{"compound": "Au4HgSb12", "space_group": "Im-3, #204", "method": "DFT (r2SCAN)", "cell volume V [Å³]": 942.8, "number of formula units Z": 2, "volume per atom [Å³]": 27.73}
{"compound": "Ge3SiO8", "space_group": "Imm2, #44", "method": "DFT (PBEsol)", "cell volume [Å³]": 445.1, "number of formula units Z": 4}
{"compound": "Zn3InGaO6", "space_group": "R3m, #160", "method": "DFT (r2SCAN)", "unit cell volume (hexagonal axes, 33 atoms) [Å³]": 387.4}
{"compound": "LuScSe2O6F2", "space_group": "Pm, #6", "method": "DFT (r2SCAN)", "cell volume V [Å³]": 181.9, "number of formula units Z": 1}
{"compound": "La8As3Se4S", "space_group": "R-3m, #166", "method": "r²SCAN+rVV10", "cell volume V (hexagonal axes, Z = 3) [Å³]": 1357, "volume per atom [Å³]": 28.27}
{"compound": "BaCaNi", "space_group": "P21/m, #11", "method": "HISS", "conventional cell volume [Å³]": 216.2, "number of atoms in the cell": 6, "volume per atom [Å³]": 36.03}
{"compound": "Rb2IrBrCl5", "space_group": "I4mm, #107", "method": "r²SCAN+rVV10", "unit cell volume (18 atoms) [Å³]": 480.2, "volume per atom [Å³]": 26.68}
{"compound": "CsPSO2", "space_group": "Immm, #71", "method": "DFT (r2SCAN)", "unit-cell volume (Z = 4) [Å³]": 506.3, "volume per atom [Å³]": 25.32}
{"compound": "AgNaIn2S4", "space_group": "I-42m", "method": "DFT (r2SCAN)", "unit cell volume (16 atoms) [Å³]": 406.8}
{"compound": "Dy3SbO3", "space_group": "C2/m, #12", "method": "r²SCAN+rVV10", "cell volume [Å³]": 511.3, "number of formula units Z": 4}
{"compound": "YPuN2", "space_group": "R-3m, #166", "method": "DFT (r2SCAN)", "volume of the unit cell (hexagonal axes, Z = 3) [Å³]": 179.2}
{"compound": "LuIn2Si", "space_group": "P4/mmm", "method": "DFT (PBEsol)", "volume of the unit cell [Å³]": 83.95, "number of formula units Z": 1}
{"compound": "Ti3Nb3Pb2", "space_group": "R32, #155", "method": "MS0", "volume of the conventional unit cell (hexagonal axes) [Å³]": 447.8, "number of formula units Z": 3}
{"compound": "orthorhombic perovskite CaHfS3", "method": "r²SCAN+rVV10", "cell volume V (20 atoms) [Å³]": 432.0}
{"compound": "Gd3O4", "space_group": "Pnma, #62", "method": "DFT (r2SCAN)", "volume of the unit cell [Å³]": 394.5, "number of atoms in the cell": 28}
{"compound": "FeBi2", "space_group": "Pnnm, #58", "method": "DFT (r2SCAN)", "volume of the unit cell (Z = 2) [Å³]": 151.6}
{"compound": "BaPbBiTaO6", "space_group": "Cm", "method": "DFT (PBEsol)", "unit-cell volume (20 atoms) [Å³]": 305.3}
{"compound": "Y4ZrRuRhN", "space_group": "C2, #5", "method": "DFT (PBEsol)", "cell volume [Å³]": 662.4, "number of atoms in the cell": 32}
{"compound": "MgZrRh", "space_group": "Pnma", "method": "DFT (PBEsol)", "cell volume V [Å³]": 213.2, "number of formula units Z": 4}
{"compound": "MgIrAl2", "space_group": "P4/mmm, #123", "method": "r²SCAN+rVV10", "volume of the conventional unit cell [Å³]": 64.84, "number of formula units Z": 1}
{"compound": "Sn2Si3Ge5", "space_group": "Imm2", "method": "DFT (PBEsol)", "unit-cell volume [Å³]": 476.5, "number of formula units Z": 2, "volume per atom [Å³]": 23.82}
{"compound": "VFe14Ga", "space_group": "Cmmm, #65", "method": "DFT (r2SCAN)", "volume of the conventional unit cell [Å³]": 381.4, "number of atoms in the cell": 32}
{"compound": "WMo2", "space_group": "P-1, #2", "method": "EAM (force field)", "conventional cell volume [Å³]": 94.69, "number of formula units Z": 2}
{"compound": "GaAl2As3", "space_group": "Pmn21, #31", "method": "DFT (r2SCAN)", "unit-cell volume [Å³]": 274.1, "number of formula units Z": 2, "volume per atom [Å³]": 22.84}
{"compound": "Ag3Cu3Sn2", "space_group": "Pmm2, #25", "method": "DFT (PBEsol)", "volume of the unit cell [Å³]": 129.1, "number of formula units Z": 1}
{"compound": "Te2GeO6", "space_group": "P21/c, #14", "method": "DFT (PBEsol)", "conventional cell volume [Å³]": 266.2, "number of formula units Z": 2}
{"compound": "Mg4AlSn", "space_group": "P4/mmm, #123", "method": "PET-MAD-S 1.6 (machine-learned potential)", "cell volume (6 atoms) [Å³]": 150.4, "volume per atom [Å³]": 25.06}
{"compound": "CaFe4Sb12", "space_group": "Im-3", "method": "rev-vdW-DF2", "cell volume [Å³]": 768.7, "number of formula units Z": 2}
{"compound": "rock-salt MgS", "method": "MS2", "unit cell volume [Å³]": 139.1, "number of formula units Z": 4}
{"compound": "MgHfPt4Ga2", "space_group": "Amm2, #38", "method": "DFT (PBEsol)", "conventional cell volume (Z = 2) [Å³]": 257.1, "volume per atom [Å³]": 16.07}
{"compound": "Na3Cu2F5", "space_group": "I4/mmm, #139", "method": "SevenNet-l3i5 (machine-learned potential)", "remark": "doubtful: it relaxed to a cell whose proportions differ from the given one's by over 8%", "volume of the conventional unit cell [Å³]": 244.5, "number of formula units Z": 2, "volume per atom [Å³]": 12.23}
{"compound": "Li2Cu", "space_group": "Fmmm, #69", "method": "DFT (r2SCAN)", "conventional cell volume (36 atoms) [Å³]": 567.7}